DFT results

Crystal; Symmetry; Case; Theory; Remark; Adsorption energy of H2O on a metal or metalloid ion less that of NH3 [eV]
perovskite MnVO3; Pnma; (100) surface; r2SCAN+U; with the H2O and NH3 split; -0.36